Calculated properties

Bi2Cu2O2TeS (space group P4mm, No. 99), conduction-band electrons / HSE06+SOC / Seebeck coefficient S at T = 600 K and doping concentration 1e+18 cm⁻³: -3 μV K⁻¹ / Seebeck coefficient S at T = 600 K and doping concentration 1e+19 cm⁻³: -184 μV K⁻¹ / Seebeck coefficient S at T = 600 K and doping concentration 1e+20 cm⁻³: -126 μV K⁻¹